tetragonal Li2EuScF8 (I-4, no. 82) by DFT-r2SCAN → nearest neighbours (Li–F) 1.88 Å, nearest neighbours (Sc–F) 2.11 Å, nearest neighbours (Eu–F) 2.28 Å
orthorhombic NaCuPaSe3 (Cmcm, no. 63) by DFT-r2SCAN → nearest neighbours (Cu–Se) 2.43 Å, nearest neighbours (Pa–Se) 2.86 Å, nearest neighbours (Na–Se) 3.11 Å
hexagonal ThNiAl (P-62m, no. 189) by DFT-r2SCAN → nearest neighbours (Ni–Al) 2.59 Å, nearest neighbours (Th–Ni) 2.92 Å
monoclinic Zn3Mn3(AsO4)4 (P2_1/c, no. 14) by r²SCAN+U → nearest neighbours (As–O) 1.66 Å, nearest neighbours (Zn–O) 1.87 Å, nearest neighbours (Mn–O) 2.04 Å
rhombohedral YAg3F6 (R-3c, no. 167) by DFT-r2SCAN → nearest neighbours (Y–F) 2.17 Å, nearest neighbours (Ag–F) 2.25 Å
monoclinic Ba5ScSe6 (C2/m, no. 12) by r²SCAN+rVV10 → nearest neighbours (Sc–Se) 2.87 Å, nearest neighbours (Ba–Se) 3.20 Å
rhombohedral La2Co5Zn12 (R-3m, no. 166) by DFT-r2SCAN → nearest neighbours (Zn–Zn) 2.50 Å, nearest neighbours (Co–Zn) 2.51 Å, nearest neighbours (Co–Co) 2.58 Å, nearest neighbours (La–Co) 3.00 Å
C17H13N (C2/c) by r²SCAN+rVV10 → nearest neighbours (C–H) 1.08 Å, nearest neighbours (C–N) 1.33 Å, nearest neighbours (C–C) 1.39 Å
SrCu4Ga6 (P-6m2) by DFT-r2SCAN → nearest neighbours (Cu–Ga) 2.49 Å, nearest neighbours (Sr–Ga) 3.21 Å
cubic Cu3B7O13Br (F-43c, no. 219) by DFT-r2SCAN → nearest neighbours (B–O) 1.43 Å, nearest neighbours (Cu–O) 2.00 Å, nearest neighbours (Cu–Br) 2.99 Å
monoclinic Sr3Zn4Ge2 (C2/m, no. 12) by DFT-r2SCAN → nearest neighbours (Zn–Ge) 2.52 Å, nearest neighbours (Sr–Ge) 3.32 Å, nearest neighbours (Sr–Zn) 3.33 Å
monoclinic CsLaCdO3 (P2_1/m, no. 11) by DFT-r2SCAN → nearest neighbours (Cd–O) 2.07 Å, nearest neighbours (La–O) 2.37 Å, nearest neighbours (Cs–O) 2.85 Å
trigonal Nb2Ru (P-3m1, no. 164) by DFT-r2SCAN → nearest neighbours (Nb–Ru) 2.74 Å, nearest neighbours (Nb–Nb) 2.76 Å
rhombohedral Ca3LaRhO6 (R-3c, no. 167) by DFT-r2SCAN → nearest neighbours (Rh–O) 2.08 Å, nearest neighbours (La–O) 2.40 Å, nearest neighbours (Ca–O) 2.48 Å
orthorhombic Sr3C3H2 (Cmcm, no. 63) by DFT-r2SCAN → nearest neighbours (C–C) 1.33 Å, nearest neighbours (Sr–H) 2.55 Å
rhombohedral Ca3TaO6 (R-3, no. 148) by DFT-r2SCAN → nearest neighbours (Ta–O) 1.99 Å, nearest neighbours (Ca–O) 2.30 Å